Calculated properties

r2SCAN+rVV10 predicts that the (110) surface of Mg2HgCdSe4 (I-42m) (ending in Mg2Se2 over HgCdSe2, from the bulk band edges) has a surface electron affinity of 4.47 eV.

MS-B86bl gives Ca2RuCuZn6 (C2/m, #12) a calculated band gap of 0.00 eV.

r2SCAN gives a Ta3GaC2(10-10) slab (P63/mmc, #194) (0.5 Ga (out of TaGa) termination above Ta (out of TaC), C (out of TaC), TaGa0.5 (out of TaGa) and TaC) a work function of 3.84 eV.

r2SCAN predicts that TaNb(PO4)3 (R3c) has a quadrupole coupling size (Nb) of 99.1 MHz, a highest NQR line (Nb) of 16.5 MHz, a field gradient Vzz (P) of -2.07 ×10²¹ V/m² and a field gradient's asymmetry (P) of 0.13.

r2SCAN predicts that NiRhPtZn (I-4m2, #119) has a states at the Fermi level of 0.48 per eV per atom.

r2SCAN+rVV10+SOC gives C6F4I2 (P21/c, #14) ((001) in-plane biaxial strain of +1%) a hole mass (harmonic mean over directions) of 1.869 m_e.

r2SCAN+U predicts that MgMnP2O7 (C2, #5) has an elastic constant (C44) of 88.7 GPa, an elastic constant (C55) of 72.8 GPa, an elastic constant (C66) of 29.7 GPa, an elastic constant (C15) of 7.7 GPa, an elastic constant (C25) of 21.3 GPa and an elastic constant (C35) of 16.0 GPa.

r2SCAN predicts that cubic double perovskite Ba2BiSbO6 (remark: has imaginary modes; without LO-TO splitting) has a highest zone-center phonon frequency of 708 cm⁻¹.

r2SCAN+rVV10 with HSE06 band edges predicts that the point defect Mg_Ga in GaAlSb2 (R3m, #160) (defect formation energy minimized over growth conditions) has a formation energy with Fermi level in mid gap of 0.39 eV.

r2SCAN with HSE06 band edges gives interstitial H in Lu2O2(O2) (C2/m) a transition level above valence band (+1/-1) of 2.28 eV and a transition level below conduction band (+1/-1) of 3.64 eV.

r2SCAN+rVV10 predicts that cubic TiN(100)/hexagonal MnTe(10-10) (remark: this method failed a lab check: work of separation) has a work of separation of 0.514 J/m².

r2SCAN+rVV10 predicts that Y5SnTe4 (I4/m, #87) has a plasma frequency of 4.21 eV, a rms Fermi velocity of 6.67 ×10⁵ m/s, a resistivity times mean free path of 19.5 ×10⁻¹⁶ Ω m², a lowest plasma frequency of 4.00 eV, a highest plasma frequency of 4.60 eV and a resistivity times mean free path along best axis of 16.6 ×10⁻¹⁶ Ω m².

r2SCAN predicts that the ReSi/Si(111) metal-semiconductor junction, with Mg segregated at the interface has an interface energy of 0.80 J/m².

r2SCAN predicts that Ti5C4N (R-3m, #166) has a reflectance (450 nm) of 45 %, a reflectance (550 nm) of 46 %, a reflectance (633 nm) of 46 % and a reflectance (650 nm) of 45 %.

r2SCAN predicts that SrMg2Ga4 (Immm, #71) has an absorption of a small sphere in water (400 to 700 nm) of 14 μm²/μm³ and an absorption of a small sphere in water (700 to 1350 nm) of 8.2 μm²/μm³.

r2SCAN predicts that SmYb4O(BO3)3 (Cm, #8) has a formation energy of -3.14 eV per atom.

r2SCAN gives La3GaTe6 (Cmc21, #36) a density of 5.69 g/cm³ and a cohesive energy of 4.31 eV/atom.

r2SCAN+rVV10 gives Pnnm PtGe2(101) on Fm-3m BaO(100) (remark: this method failed a lab check: work of separation) a work of separation of 1.21 J/m².

r2SCAN+rVV10 gives HgIrBr6 (C2/m, #12) a states at the Fermi level per eV per atom of its element (Hg 5d) of 0.010, a states at the Fermi level per eV per atom of its element (Ir 5d) of 1.11 and a states at the Fermi level per eV per atom of its element (Br 4p) of 0.25.

r2SCAN predicts that TiPd2Pt (P4/mmm, #123) has a bulk modulus of 219 GPa.

SOGGA predicts that CaPd2Ag4 (I4/mmm, #139) has a lowest optical phonon at the zone centre (negative if imaginary) of 67.94 cm⁻¹.

r2SCAN gives Y8C3OSe3 (R-3m, #166) a resistivity times mean free path along worst axis of 51.0 ×10⁻¹⁶ Ω m².

HSE06 gives a Mn4Co3Ni(110) slab (P4/mmm, #123) (6.0 Å thick) a density of states within about 0.2 eV of the Fermi level of 0.243 states/eV per atom, a spin polarisation near the Fermi level of -9.02 % and a largest spin moment on one atom of 4.022 μB.

r2SCAN predicts that Ba2IrNbO6 (Fm-3m, #225) (300 K) has a lattice thermal conductivity of 9.3 W/(m K), an isotopically pure lattice thermal conductivity of 9.4 W/(m K), a lattice thermal conductivity in 100 nm grains of 5.9 W/(m K), a lattice thermal diffusivity of 3.7 mm²/s, an isochoric heat capacity of 2.49 MJ/(m³ K) and a heat capacity weighted anharmonic linewidth percent of frequency of 1.5.